Compound, Symmetry, Functional, Result
Co4Sb4TeS3, No. 1, DFT-PBEsol, cell volume 210.0 Å³; number of formula units Z 1; volume per atom 17.50 Å³
HfTi2Al5, No. 139, DFT-r2SCAN, cell volume 262.7 Å³; number of atoms in the cell 16
Li2Ni3CuGe2, No. 160, DFT-r2SCAN, cell volume (hexagonal axes) 272.9 Å³; number of atoms in the cell 24
MgTe, F-43m, DFT-PBEsol, cell volume 267.1 Å³; number of atoms in the cell 8; volume per atom 33.39 Å³
Na2O2, No. 189, RPBE, cell volume 163.8 Å³; number of atoms in the cell 12
La3RhSn3, No. 12, DFT-r2SCAN, cell volume (28 atoms) 803.6 Å³; volume per atom 28.70 Å³
SrZnO2, No. 62, rigid-ion Morse (force field), cell volume (16 atoms) 222.8 Å³
Ba3GeSe5, No. 140, DFT-r2SCAN, cell volume (Z = 4) 1119 Å³
Fe8Co3Ni, No. 164, DFT-r2SCAN, cell volume 137.5 Å³; number of atoms in the cell 12
Y6GeP2S3, C2/m, DFT-r2SCAN, cell volume 541.9 Å³; number of formula units Z 2
CaY3Se4, No. 65, DFT-r2SCAN, cell volume 388.0 Å³; number of formula units Z 2
In2AlP2N, P3m1, PET-MAD-S 1.6 (machine-learned potential), cell volume 122.0 Å³; number of atoms in the cell 6
CsCo2P2, I4/mmm, PET-OMat-S (machine-learned potential), cell volume (Z = 2) 201.8 Å³
HfTa3Si3Ge, Pm, DFT-PBE, cell volume (Z = 1) 129.3 Å³; volume per atom 16.16 Å³
NbZrN2, C2/m, DFT (LDA), cell volume 263.9 Å³; number of atoms in the cell 24; volume per atom 11.00 Å³
BaPb2, No. 62, DFT-PBEsol, cell volume 855.2 Å³; number of formula units Z 8
K2S2O6, No. 164, DFT-PBE, cell volume 172.3 Å³; number of atoms in the cell 10
Ti7NbC4, R3m, DFT-PBE, "cell volume (hexagonal axes, 36 atoms) 486.4 Å³"
Rb2TmYTe4, P2/m, r2SCAN+rVV10, cell volume 290.3 Å³; number of formula units Z 1
antifluorite Rb2O, -, DFT-HSE06, cell volume (Z = 4) 310.8 Å³; volume per atom 25.90 Å³
ZrTaAu8, No. 65, DFT-r2SCAN, cell volume (20 atoms) 359.0 Å³
ZrZnGa2, P4/mmm, BEEF-vdW, cell volume (Z = 1) 68.45 Å³
TiSi2GeO8, No. 2, MACE-MPA-0 (machine-learned potential), cell volume 108.4 Å³; number of atoms in the cell 12
Rb2YPuSe4, No. 10, r2SCAN+rVV10, cell volume 247.8 Å³; number of atoms in the cell 8